* Hf2PtZn (Amm2, No. 38): DFT-r2SCAN unit cell volume (Z = 2) 147.0 Å³, volume per atom 18.38 Å³
* NaAgY2S4 (R-3m, No. 166): DFT-r2SCAN unit cell volume (hexagonal axes) 529.9 Å³, number of formula units Z 3
* scrutinyite-type SnO2: rigid-ion Morse (force field) unit cell volume 142.2 Å³, number of atoms in the cell 12
* PdInSn (F-43m, No. 216): HSE03 unit cell volume (Z = 4) 266.7 Å³, volume per atom 22.23 Å³